Computed values

Within r2SCAN meta-GGA, La2RhPdGe4 (space group Amm2) is found to have an Im ε$_{inter}$ at ħω = 0.5 eV of 41, an Im ε$_{inter}$ at ħω = 0.75 eV of 32, an Im ε$_{inter}$ at ħω = 1 eV of 24, an Im ε$_{inter}$ at ħω = 1.25 eV of 17, an Im ε$_{inter}$ at ħω = 1.5 eV of 17 and an Im ε$_{inter}$ at ħω = 2 eV of 13.
Diffusion of interstitial Zn in bulk 2H-MoS$_2$ (doubly positive) was studied in RPA+ on HSE06's orbitals (remark: The program warned of gap_may_close; this method missed its lab check), where its diffusion barrier in the (0 0 1) plane equals 0.51 eV.
Br$_5$HgKMn (space group C2/c, no. 15) was studied in r2SCAN+U+rVV10, where its average Bader volume of K equals 22.7 Å^3, its average Bader volume of Hg equals 21.8 Å^3, its average Bader volume of Mn equals 15.1 Å^3 and its average Bader volume of Br equals 39.5 Å^3.
Within MACE-MPA-0 (machine-learned potential), NiRhSc$_2$ (space group P4/mmm, no. 123) is found to have a volume of 16.4 Å3/atom.
Within r2SCAN meta-GGA, As$_6$Ba$_2$Cu$_7$O$_{24}$ (space group P$\bar{1}$, no. 2) (at 600 K) is found to have a frequency below which phonons contribute 50% of κ$_L$ of 38 1/cm and a frequency below which phonons contribute 90% of κ$_L$ of 160 1/cm.
Within PET-OMat-S (machine-learned potential), HfCuGa5 (space group P4/mmm) is found to have a lowest optical phonon frequency at Γ (imaginary shown as negative) of 73.69 1/cm.
B$_4$Ir$_4$Tb (space group P4$_2$/n, no. 86) was studied in r2SCAN meta-GGA, where its Fermi-level DOS including spin-orbit effects equals 0.25 per eV per atom.
Y5Ge3 on AlGaAs2(001) was studied in r2SCAN with HSE06 band edges (remark: this method failed its lab check), where its Φ$_{Bn}$ equals 0.39 eV and its Φ$_{Bp}$ equals 1.35 eV.
Within r2SCAN with spin–orbit coupling, TiCoRhGa (space group F-43m) is found to have a magnetocrystalline anisotropy constant of -0.41 MJ/m³ and a magnetic anisotropy energy (MAE) of -0.13 meV per magnetic atom.
Within r2SCAN meta-GGA, Al$_2$S$_4$Sr (space group Cccm, no. 66) is found to have a temperature coefficient of the band gap at 300 K of -0.66 meV/K, a zero-point renormalisation (ZPR) of E$_g$ of -206 meV, a total bandgap shift (zero-point + thermal) at 300 K of -330 meV, a ΔE$_g$ (0 K → 300 K) of -124 meV and a mean ε$_∞$ of 4.20.
Within r2SCAN+rVV10, As$_3$Mo$_3$Rb$_2$ (space group P$\bar{6}$m2, no. 187) is found to have a compression modulus of 42 GPa.
Within HSE06 hybrid DFT, InO$_6$PbSbSr (space group F$\bar{4}$3m, no. 216) (remark: doubtful) is found to have a harmonic average of the effective mass of holes over crystal directions of 1.231 mₑ.
Within r2SCAN+rVV10, Pd(001) on TaN-ended TaN(10−11) (tungsten carbide structure) (remark: this method failed its lab check) is found to have a work of separation W$_{sep}$ of 3.86 J/m^2, an adhesion work (no more than twice the surface energy of the metal) of 3.86 J/m^2 and a θ$_c$ of 33 degrees.
ordered Sn$_{1.5}$Si$_{1.5}$Pb (space group Amm2, no. 38) (at 2 GPa) was studied in DFT-LDA, where its electronic density of states near the Fermi level (within about 0.2 eV) equals 0.130 states/eV per atom.
Within r2SCAN meta-GGA, a statistically disordered mixed crystal of Ni$_3$Si$_{0.75}$Fe$_{0.25}$ (space group Pm$\bar{3}$m, no. 221) is found to have a mean magnitude of m$_s$(Ni) inside atomic spheres of 0.33 μB and a mean magnitude of m$_s$(Fe) inside atomic spheres of 3.25 μB.
Within HSE06 hybrid DFT, a substitutional Te impurity at the Si site (site 1 of 2) in O$_2$Si (space group C2/c, no. 15) (1 in 12) is found to have an average distance from the dopant site to its 4 nearest neighbors of 1.953 Å and a change in average atomic volume of 3.018 %.
Within r2SCAN meta-GGA, CaCuLaS$_2$Se (space group Cmcm, no. 63) is found to have an electron–LO-phonon coupling constant α$_e$ of 2.05, an electron polaron stabilization energy of 66 meV, an effective mass of the electron polaron of 1.5 mₑ, a hole polaron coupling constant (Froehlich alpha) of 2.49 and an E$_{bind}$ of the hole polaron of 81 meV.
Within r2SCAN+U and HSE06, Cr$_2$Mg$_3$O$_8$ (space group C222$_1$, no. 20) is found to have an effective e$_{33}$ along the optimum direction of 0.13 C m⁻², a maximum longitudinal piezoelectric strain coefficient of 0.7 pC/N, a max. shear d coefficient of 6.5 pC/N, an abs(d$_h$) of 0.0 pC/N, a maximum g$_{33}$ over all directions of 7.0 mV m/N and a maximum k_t² of 0.1 %.
CoSn$_4$ (space group Fdd2, no. 43) was studied in r2SCAN meta-GGA, where its absorption cross section per unit volume of a small sphere in water from 400 to 700 nm equals 9.1 μm²/μm³ and its absorption cross section per unit volume of a small sphere in water from 700 to 1350 nm equals 3.4 μm²/μm³.
Within r2SCAN meta-GGA, Cu$_6$Th (space group Pnma, no. 62) is found to have a distance between nearest copper atoms of 2.43 Å and a minimum Th–Cu interatomic distance of 2.88 Å.
Within r2SCAN+rVV10, AsN2Se2 (space group C2/m) is found to have a hyperbolic window width of 0.63 eV and a mean imaginary dielectric constant ε₂ due to interband transitions at wavelengths of 800 to 2500 nm of 2.3.
PtSSn (space group P2$_1$3, no. 198) was studied in r2SCAN meta-GGA, where its volume equals 19.5 Å3/atom.
Within r2SCAN meta-GGA, Cu$_8$In$_3$Zr (space group P3m1, no. 156) is found to have a n(In 5p) per atom summed over filled states of 2.6 and a barycentre of the filled part of the In 5p band referenced to the Fermi energy of -3.91 eV.
Al$_6$CoFeRu$_4$ (space group Amm2, no. 38) was studied in HSE06 hybrid DFT (remark: not the ground state; doubtful: it includes the strain energy of another functional's geometry), where its enthalpy of formation equals -0.74 eV per atom.